Calculated properties

| formula | symmetry | functional | result |
|---|---|---|---|
| Li2NiW2O8 | P-1, no. 2 | r2SCAN+U | field gradient Vzz (Li) -0.06 ×10²¹ V/m²; field gradient's asymmetry (Li) 0.88; quadrupole coupling size (Li) 0.058 MHz; highest NQR line (Li) 0.033 MHz; field gradient Vzz (Ni) 2.49 ×10²¹ V/m²; field gradient's asymmetry (Ni) 0.82 |
| BaCa2Ge2 | P21/m, no. 11 | r2SCAN | field gradient Vzz (Ba) 6.41 ×10²¹ V/m²; field gradient's asymmetry (Ba) 0.01; quadrupole coupling size (Ba) 36.6 MHz; highest NQR line (Ba) 18.3 MHz |
| Pd4Cu3Zn | I4/mmm, no. 139 | r2SCAN | field gradient Vzz (Pd) 1.03 ×10²¹ V/m²; field gradient's asymmetry (Pd) 0.94; quadrupole coupling size (Pd) 16.4 MHz; highest NQR line (Pd) 4.37 MHz; field gradient Vzz (Zn) 0.00 ×10²¹ V/m² |
| Y8C3OS4 | R-3m | r2SCAN | field gradient Vzz (C) -0.33 ×10²¹ V/m²; field gradient's asymmetry (C) 0.45; field gradient Vzz (O) -0.02 ×10²¹ V/m² |